Simulation summary

Ag3In2GaTe6 [C2]; r²SCAN0; unit cell volume: 780.1 Å³; number of atoms in the cell: 24
Zr$_{4}$MoGa$_{3}$ [I4/mcm, #140]; DFT (r2SCAN); unit cell volume (Z = 4): 599.7 Å³
Sc5Rh3 [P63/mcm]; DFT (r2SCAN); unit cell volume (16 atoms): 301.0 Å³
CrRhAu [P4/nmm, #129]; MACE-MPA-0 (machine-learned potential) (remark: not the ground state); unit cell volume (6 atoms): 93.00 Å³
RbCuZrS3 [Cmcm]; DFT (r2SCAN); unit cell volume: 545.8 Å³; number of atoms in the cell: 24
Zr$_{4}$MoGe$_{3}$ [I4/mcm, #140]; DFT (r2SCAN); unit cell volume (Z = 4): 591.2 Å³
IrH2Cl6 [C2/c]; r²SCAN+rVV10; unit cell volume: 769.3 Å³; number of formula units Z: 4; volume per atom: 21.37 Å³
Cu$_{7}$Al$_{6}$ [R-3m, #166]; DFT (r2SCAN); unit cell volume (hexagonal axes, Z = 3): 514.9 Å³; volume per atom: 13.20 Å³
Ir$_{3}$RhPt$_{2}$ [P3m1, #156]; DFT (r2SCAN); unit cell volume: 87.45 Å³; number of atoms in the cell: 6; volume per atom: 14.57 Å³
Ag$_{2}$AuI$_{4}$ [P-42m, #111]; r²SCAN+rVV10; unit cell volume: 240.7 Å³; number of formula units Z: 1
BaAu$_{4}$ [Cmcm, #63]; DFT (r2SCAN); unit cell volume: 487.4 Å³; number of atoms in the cell: 20
Na$_{2}$FeIO$_{6}$ [P-31c, #163]; DFT (r2SCAN); unit cell volume (Z = 2): 247.0 Å³
Ti5Ni3 [P4/mmm]; r²SCAN+rVV10; unit cell volume: 113.0 Å³; number of formula units Z: 1
PbGeTe2 [R-3m]; r²SCAN+rVV10; unit cell volume (hexagonal axes): 362.5 Å³; number of formula units Z: 3
Mn [Fm-3m, #225]; DFT-LDA; unit cell volume: 40.56 Å³; number of atoms in the cell: 4; volume per atom: 10.14 Å³
YAuZnIn [F-43m, #216]; DFT (PBEsol); unit cell volume: 317.6 Å³; number of atoms in the cell: 16
Ta$_{2}$AgCl$_{12}$ [P-1, #2]; r²SCAN+D3(BJ)-ATM; unit cell volume: 383.0 Å³; number of atoms in the cell: 15; volume per atom: 25.54 Å³
LiAlGe [I4$_{1}$md, #109]; PBE+D3(BJ); unit cell volume: 240.9 Å³; number of atoms in the cell: 12; volume per atom: 20.08 Å³
orthorhombic ZnAs; MS2; unit cell volume (16 atoms): 301.9 Å³; volume per atom: 18.87 Å³
Li$_{2}$PtH$_{6}$ [Fm-3m, #225]; DFT (r2SCAN); unit cell volume (Z = 4): 299.5 Å³; volume per atom: 8.320 Å³
Ba$_{2}$CoO$_{3}$ [Immm, #71]; DFT (PBEsol); unit cell volume: 193.3 Å³; number of atoms in the cell: 12; volume per atom: 16.11 Å³
FePb2TaO6 [Fm-3m]; DFT (PBE) (remark: not the ground state); unit cell volume: 526.9 Å³; number of atoms in the cell: 40
SrCu$_{9}$Si$_{2}$ [I4$_{1}$/amd, #141]; DFT (r2SCAN); unit cell volume: 656.2 Å³; number of formula units Z: 4
Pt$_{5}$GeSi [P4/mmm, #123]; DFT (r2SCAN); unit cell volume: 107.2 Å³; number of formula units Z: 1